Computed values

CoNi₅ (space group Amm2) by r2SCAN => convex hull distance ΔE_hull 36 meV per atom, crystal binding energy relative to isolated atoms 4.64 eV atom⁻¹, electronic DOS g(E_F) 1.29 per eV per atom, bare Sommerfeld coefficient 18.18 mJ/(mol K²), ρ_calc 9.25 g/cc
Ce₂Ni₃BeSi₄ (space group P4̄m2) by r2SCAN => convex hull distance ΔE_hull 11 meV per atom, crystal binding energy relative to isolated atoms 5.19 eV atom⁻¹, electronic DOS g(E_F) 0.51 per eV per atom, bare Sommerfeld coefficient 12.1 mJ/(mol K²), ρ_calc 6.37 g/cc
Mg₂Ir₅AlSi₂ (space group P4/mbm) by r2SCAN => convex hull distance ΔE_hull 80 meV per atom, crystal binding energy relative to isolated atoms 5.86 eV atom⁻¹, electronic DOS g(E_F) 0.30 per eV per atom, bare Sommerfeld coefficient 7.0 mJ/(mol K²), ρ_calc 12.34 g/cc, SOC-corrected formation energy -0.638 eV atom⁻¹
MgV₈O₂₀ (space group Pm) by r²SCAN+U+rVV10 => convex hull distance ΔE_hull 50 meV per atom, electronic DOS g(E_F) 0.09 per eV per atom, bare Sommerfeld coefficient 6.1 mJ/(mol K²), ρ_calc 3.51 g/cc
Sc₂ZrFe (space group Cmcm) by r2SCAN => convex hull distance ΔE_hull 96 meV per atom, crystal binding energy relative to isolated atoms 4.59 eV atom⁻¹, electronic DOS g(E_F) 0.75 per eV per atom, bare Sommerfeld coefficient 7.08 mJ/(mol K²), ρ_calc 4.79 g/cc
TiIr₃Ga₂ (space group P4/mmm) by r2SCAN => convex hull distance ΔE_hull 82 meV per atom, crystal binding energy relative to isolated atoms 5.95 eV atom⁻¹, electronic DOS g(E_F) 0.30 per eV per atom, bare Sommerfeld coefficient 4.20 mJ/(mol K²), ρ_calc 14.9 g/cc, SOC-corrected formation energy -0.634 eV atom⁻¹
K₂Cu₂AuI₆ (space group C2/m) by r²SCAN+rVV10 => convex hull distance ΔE_hull 96 meV per atom, crystal binding energy relative to isolated atoms 2.69 eV atom⁻¹, electronic DOS g(E_F) 0.21 per eV per atom, bare Sommerfeld coefficient 5.6 mJ/(mol K²), ρ_calc 4.94 g/cc, SOC-corrected formation energy -0.611 eV atom⁻¹
TiNi₄Ir (space group F4̄3m) by r2SCAN => convex hull distance ΔE_hull 82 meV per atom, crystal binding energy relative to isolated atoms 5.38 eV atom⁻¹, electronic DOS g(E_F) 0.72 per eV per atom, bare Sommerfeld coefficient 10.14 mJ/(mol K²), ρ_calc 11.13 g/cc, SOC-corrected formation energy -0.314 eV atom⁻¹
Ti11Pt4Zn9 (space group Cmmm) by r2SCAN => convex hull distance ΔE_hull 59 meV per atom, crystal binding energy relative to isolated atoms 4.13 eV atom⁻¹, electronic DOS g(E_F) 0.45 per eV per atom, bare Sommerfeld coefficient 25.4 mJ/(mol K²), ρ_calc 8.34 g/cc, SOC-corrected formation energy -0.488 eV atom⁻¹
MgRhIrAl (space group F4̄3m) by r2SCAN => convex hull distance ΔE_hull 0.0 meV per atom, crystal binding energy relative to isolated atoms 5.30 eV atom⁻¹, electronic DOS g(E_F) 0.24 per eV per atom, bare Sommerfeld coefficient 2.32 mJ/(mol K²), ρ_calc 10.39 g/cc, SOC-corrected formation energy -0.815 eV atom⁻¹
MnCoIrGe (space group F4̄3m) by r2SCAN => convex hull distance ΔE_hull 0.0 meV per atom, crystal binding energy relative to isolated atoms 5.09 eV atom⁻¹, electronic DOS g(E_F) 0.25 per eV per atom, bare Sommerfeld coefficient 2.36 mJ/(mol K²), ρ_calc 12.1 g/cc, SOC-corrected formation energy -0.339 eV atom⁻¹
Y₂Rh₁₂Si₇ (space group P3̄) by r2SCAN => convex hull distance ΔE_hull 0.0 meV per atom, crystal binding energy relative to isolated atoms 6.08 eV atom⁻¹, electronic DOS g(E_F) 0.30 per eV per atom, bare Sommerfeld coefficient 14.7 mJ/(mol K²), ρ_calc 8.63 g/cc
La₈PtSe₄S₃ (space group R3̄m) by r²SCAN+rVV10 => convex hull distance ΔE_hull 10 meV per atom, crystal binding energy relative to isolated atoms 5.96 eV atom⁻¹, electronic DOS g(E_F) 0.52 per eV per atom, bare Sommerfeld coefficient 19.7 mJ/(mol K²), ρ_calc 6.58 g/cc, SOC-corrected formation energy -2.205 eV atom⁻¹
Ta₃Si (space group Pnma) by r2SCAN => convex hull distance ΔE_hull 96 meV per atom, crystal binding energy relative to isolated atoms 7.52 eV atom⁻¹, electronic DOS g(E_F) 0.37 per eV per atom, bare Sommerfeld coefficient 3.48 mJ/(mol K²), ρ_calc 14.07 g/cc, SOC-corrected formation energy -0.400 eV atom⁻¹ [experiment: Ta3Si (P42/n): formation enthalpy = -36.9 kcal/mol (298 K); Ta3Si (PTi3 type, P42/n): density = 14.11 g/cm³]
Sc₅Co₄In (space group P4/mmm) by r2SCAN => convex hull distance ΔE_hull 4 meV per atom, crystal binding energy relative to isolated atoms 4.51 eV atom⁻¹, electronic DOS g(E_F) 0.34 per eV per atom, bare Sommerfeld coefficient 7.9 mJ/(mol K²), ρ_calc 5.62 g/cc
Ba8BiP4 (space group C2/m) by r²SCAN+rVV10 => convex hull distance ΔE_hull 113 meV per atom, crystal binding energy relative to isolated atoms 3.77 eV atom⁻¹, electronic DOS g(E_F) 0.18 per eV per atom, bare Sommerfeld coefficient 5.3 mJ/(mol K²), ρ_calc 3.80 g/cc, SOC-corrected formation energy -1.115 eV atom⁻¹